RbK4CuSb2 in R-3m by vdW-DF3-opt1 => unit-cell volume (hexagonal axes) 829.6 Å³, number of formula units Z 3
tetragonal FeCo₂Pt₅Ni₂ in P4/mmm by r²SCAN => unit-cell volume 133.7 Å³, number of atoms in the cell 10
orthorhombic lithium iron(III) oxide in Cmcm by PET-OMat-S (machine-learned potential) => unit-cell volume 154.7 Å³, number of formula units Z 4, volume per atom 9.670 Å³
Pt3Au in P4/mmm by GGA-PBEsol => unit-cell volume (4 atoms) 61.96 Å³
monoclinic ordered MgHf₀.₅Zr₀.₅N₂ in P2/m by HISS+SOC => unit-cell volume 89.66 Å³, number of atoms in the cell 8
α-titanium by GGA-PBE => unit-cell volume 34.88 Å³, number of atoms in the cell 2
tetragonal Li₂AlGe₃ in P4̄m2 by r²SCAN => unit-cell volume 111.0 Å³, number of formula units Z 1
ScHfZnGa in P4mm by rev-vdW-DF2 => unit-cell volume 71.84 Å³, number of atoms in the cell 4, volume per atom 17.96 Å³
TiZnGa2 in P4/mmm by r²SCAN => unit-cell volume (Z = 1) 59.36 Å³, volume per atom 14.84 Å³
1T-HfSe2 in P-3m1 by optB88-vdW => unit-cell volume (Z = 1) 76.13 Å³
Li3AlSe3 in P1 by r²SCAN => unit-cell volume 1184 Å³, number of atoms in the cell 56, volume per atom 21.14 Å³
LiZnAlP2 in I212121 by r2SCANh => unit-cell volume (20 atoms) 349.4 Å³, volume per atom 17.47 Å³
monoclinic CaYAu₂Zn₂ in C2/m by GGA-PBEsol => unit-cell volume 249.7 Å³, number of atoms in the cell 12
Li11RhGa4 in P-43m by r²SCAN => unit-cell volume 244.2 Å³, number of atoms in the cell 16, volume per atom 15.26 Å³
rhombohedral Ta₈Nb₄N₁₁ in R3̄m by r²SCAN => unit-cell volume (hexagonal axes) 768.0 Å³, number of formula units Z 3, volume per atom 11.13 Å³
Ca2NiZn7 in P-4m2 by r²SCAN => unit-cell volume 178.4 Å³, number of atoms in the cell 10